tetragonal NiPt2 (space group I4/mmm) by r2SCAN => elastic shear modulus 98 GPa, Young's modulus (Y) 260 GPa
trigonal Bi4SnTe7 (space group P-3m1) by r2SCAN + spin-orbit coupling (remark: The undoped crystal's own electrons and holes change the coefficient by 10 μV/K or more up to 10¹⁹ per cm³ at 300 K, up to 10²⁰ at 600 K and up to 10²⁰ at 900 K, and the second set's often at heavier doping and lower temperature too. Those values, of which some even have their sign reversed, hang on the gap, and on giving electrons and holes the same relaxation time. r2SCAN usually makes a gap too narrow. HSE06 gives these bands a gap of 0.06 eV) => thermopower of the undoped material at 600 K assuming DOS-proportional scattering -77 μV K⁻¹, thermopower of the undoped material at 900 K assuming DOS-proportional scattering -81 μV K⁻¹
monoclinic Cs2Te5 (space group C2/m) by PBEsol (remark: without LO-TO splitting) => highest Γ-point phonon frequency 150 cm^-1
tetragonal Hf2N (space group I4_1/amd) by HSE06 => lowest zone-centre optic mode frequency (negative when imaginary) 119.9 cm^-1
AgGaSnO4 (space group I-4), on the lattice of AgScSnO4 by r2SCAN => computed Eg^dir 1.307 eV
triclinic ZnInGaSeS3 (space group P1) by r2SCAN => vibrational free energy at 50 K 36 meV per atom, vibrational free energy at 100 K 32 meV per atom, vibrational free energy at 200 K 14 meV per atom, vibrational free energy at 298 K -14 meV per atom, vibrational free energy at 600 K -143 meV per atom, vibrational free energy at 1000 K -373 meV per atom
cubic VFeIrAl (space group F-43m) by r2SCAN => bare Drude plasma energy 2.65 eV, position of the lowest plasmon resonance 20.26 eV, solar absorptance of an opaque sample 43 %, luminous transmittance T_lum for a 10 nm thin film 18 %, ⟨ε2^inter⟩ (800–2500 nm) 38
rhombohedral Sr2LaMg9 (0001) (space group R-3m), Mg termination above Sr by r2SCAN => workfunction 3.12 eV
NbMn2Ni9 (space group P4/mmm) by r2SCAN => σ_abs/V for a small spherical nanoparticle in water at λ = 400–700 nm 9.7 μm²/μm³, σ_abs/V for a small spherical nanoparticle in water at λ = 700–1350 nm 3.6 μm²/μm³
monoclinic Mn3ZnS2Te2 (space group Pm), shear strain of +1.2% between the [001] and [010] directions by HSE06 (remark: doubtful: the differences between the cells may be largely numerical noise or rounding) => highest Γ-point phonon frequency of the simulation cell 315.3 cm^-1
orthorhombic Rh4AgLi (space group Pmmm), shear strain of +3.6% between the [010] and [001] directions by PBEsol => lowest zone-centre optic mode frequency (negative when imaginary) 77.07 cm^-1
rhombohedral LaHfP2 (space group R-3m), neutral P vacancy, 28 atoms/cell by r2SCAN => average outward displacement of the defect's nearest neighbors 0.090 Å, maximum host-atom displacement Δr_max 0.149 Å
orthorhombic Pd5AgZn6 (space group Cmmm) by r2SCAN => ⟨ε2^inter⟩ (800–2500 nm) 15
CaMgBiCl (space group R-3m) by r2SCAN+D3(BJ) => electron effective mass 0.35 m0
monoclinic ordered CdS0.6Te0.4 (space group C2) by PBEsol (remark: doubtful) => direction-averaged optical dielectric constant 7.691, orientationally averaged refractive index in the long-wavelength limit 2.773
4H-SiC, O–Ga defect pair (O(C)–Ga(Si)) by HSE06 => magnetic moment (q = +1) 0 μ_B, magnetic moment (q = 0) 1 μ_B, magnetic moment (q = -1) 0 μ_B
β-MoTe2(001) grown on tetragonal AuI(001) by r2SCAN+rVV10 => shortest nearest-neighbour distance across the interface 3.75 Å, potential step due to the interface dipole 0.07 eV
monoclinic Ba3Cu2As4 (100) (space group C2/m), As termination above Cu and, on the other side, Ba termination above As by r2SCAN+rVV10 => average surface energy of the two slab faces 0.96 J m⁻², mean surface stress (fxx + fyy)/2 (tension positive) 0.6 N/m
hexagonal Y3Mg3PdGe2 (space group P-62m) by r2SCAN => absolute value of eQV_zz/h at the germanium nucleus 22.6 MHz, highest Ge NQR frequency 3.76 MHz
tetragonal Pd5AuIn4 (space group P4/mmm) by r2SCAN => σ_abs/V for a small spherical nanoparticle in water at λ = 400–700 nm 29 μm²/μm³, σ_abs/V for a small spherical nanoparticle in water at λ = 700–1350 nm 4.2 μm²/μm³
orthorhombic ScGaAlN3 (space group Imm2), under 2.5 GPa pressure by r2SCAN => lowest zone-centre optic mode frequency (negative when imaginary) 162.2 cm^-1, average lattice thermal conductivity at 300 K 8.065 W/(m K), lattice thermal conductivity (κxx + κyy + κzz)/3 at 300 K with one isotope per element 8.081 W/(m K)
triclinic CuTiPSe5 (space group P-1), substitutional Mn on the Cu site, 2i site at (0.45, 0.73, 0.86), under the growth conditions most favorable for the defect by r2SCAN+rVV10 with HSE06 band edges (remark: further charges may be stable) => formation energy in the +1 charge state with the Fermi level at the valence band maximum 1.46 eV
amorphous Ta0.8Nb0.2O1.52N0.65 on monolayer MoS2 by r2SCAN with hybrid band edges (remark: a learned potential made the glass; this method failed its lab check) => electron barrier from MoS2 into Ta0.8Nb0.2O1.52N0.65 0.465 eV, hole barrier from MoS2 into Ta0.8Nb0.2O1.52N0.65 1.091 eV
trigonal NaInPaBr6 (space group P-31c) by r2SCAN+rVV10 => Pa–Br nearest-neighbor distance 2.81 Å, Na–Br nearest-neighbor distance 2.93 Å, In–Br nearest-neighbor distance 3.22 Å